crystal & symmetry & theory & result \\
\hline
Y3Ir8B6 & Fmmm & r2SCAN meta-GGA & DOS at E$_F$ with SOC 0.16 per eV per atom; atomization energy per atom with SOC 6.71 eV per atom \\
ZnSn$_2$Bi & #160 & r2SCAN+rVV10 & DOS at E$_F$ with SOC 0.37 per eV per atom \\
ScMg$_2$Pt & #63 & r2SCAN meta-GGA & DOS at E$_F$ with SOC 0.49 per eV per atom; atomization energy per atom with SOC 3.83 eV per atom \\
Bi$_2$Cu$_2$ThO$_4$Te$_2$ & #139 & r2SCAN meta-GGA & DOS at E$_F$ with SOC 0.019 per eV per atom \\
K$_2$NaSnAs$_2$ & #72 & r2SCAN+rVV10 & DOS at E$_F$ with SOC 0.26 per eV per atom \\
Hf$_5$Si$_3$ & #140 & r2SCAN meta-GGA & DOS at E$_F$ with SOC 0.97 per eV per atom; atomization energy per atom with SOC 6.25 eV per atom \\
Ru$_2$PdPt$_8$ & #12 & r2SCAN meta-GGA & DOS at E$_F$ with SOC 1.22 per eV per atom \\
MoCrIr2 & I4/mmm & r2SCAN meta-GGA & DOS at E$_F$ with SOC 0.75 per eV per atom \\
Ca$_2$Sn (dicalcium stannide) & #194 & r2SCAN meta-GGA & DOS at E$_F$ with SOC 0.09 per eV per atom \\
EuPd$_2$Bi$_2$ & #129 & r2SCAN+rVV10 & DOS at E$_F$ with SOC 0.77 per eV per atom \\
AuBa$_4$N & Cmcm & r2SCAN meta-GGA & DOS at E$_F$ with SOC 0.63 per eV per atom \\
TaPd$_4$Cu$_5$ & #2 & r2SCAN meta-GGA & DOS at E$_F$ with SOC 0.40 per eV per atom \\
Mg$_4$InSn$_5$ & #123 & r2SCAN meta-GGA & DOS at E$_F$ with SOC 0.45 per eV per atom \\
Ag$_8$Au$_2$Ga & #12 & r2SCAN meta-GGA & DOS at E$_F$ with SOC 0.28 per eV per atom \\
Sc$_4$Pt$_3$Au & #166 & r2SCAN meta-GGA & DOS at E$_F$ with SOC 0.42 per eV per atom \\
In2Sn & Fm-3m & r2SCAN meta-GGA & DOS at E$_F$ with SOC 0.21 per eV per atom \\
Pt$_2$GaGe & #11 & r2SCAN meta-GGA & DOS at E$_F$ with SOC 0.17 per eV per atom \\
CaIrGaAl & C2/m & r2SCAN meta-GGA & DOS at E$_F$ with SOC 0.46 per eV per atom \\
NbPt$_5$Al$_4$ & #47 & r2SCAN meta-GGA & DOS at E$_F$ with SOC 0.42 per eV per atom; atomization energy per atom with SOC 5.55 eV per atom \\
Th2Co17 & R-3m & r2SCAN meta-GGA & DOS at E$_F$ with SOC 1.00 per eV per atom \\
Pd$_2$Cu$_5$Au$_2$ & #12 & r2SCAN meta-GGA & DOS at E$_F$ with SOC 0.30 per eV per atom \\
CaLaInSn & #47 & r2SCAN meta-GGA & DOS at E$_F$ with SOC 0.41 per eV per atom \\
Ba$_8$NiAgAu$_2$ & #10 & r2SCAN meta-GGA & DOS at E$_F$ with SOC 0.80 per eV per atom \\
InGaSn & Fmmm & r2SCAN meta-GGA & DOS at E$_F$ with SOC 0.42 per eV per atom \\
In$_6$SnBi$_2$ & #12 & r2SCAN+rVV10 & DOS at E$_F$ with SOC 0.46 per eV per atom \\
Hf$_2$Ti$_4$C$_3$S$_3$ & #15 & r2SCAN meta-GGA & DOS at E$_F$ with SOC 0.22 per eV per atom; atomization energy per atom with SOC 6.62 eV per atom \\
ZrRh$_2$IrB & #123 & r2SCAN meta-GGA & DOS at E$_F$ with SOC 0.04 per eV per atom; atomization energy per atom with SOC 6.49 eV per atom \\
Ir2SnGe & Pmmn & r2SCAN meta-GGA & DOS at E$_F$ with SOC 0.30 per eV per atom \\
Hf$_5$Mn$_4$Cu & #123 & r2SCAN meta-GGA & DOS at E$_F$ with SOC 0.85 per eV per atom; atomization energy per atom with SOC 4.74 eV per atom \\
Sn$_3$SbSe$_2$ & #62 & r2SCAN+rVV10 & DOS at E$_F$ with SOC 0.34 per eV per atom \\
IrInSn$_2$ & #63 & r2SCAN meta-GGA & DOS at E$_F$ with SOC 0.28 per eV per atom \\
Ca$_2$Au$_5$Al$_2$ & #123 & r2SCAN meta-GGA & DOS at E$_F$ with SOC 0.33 per eV per atom \\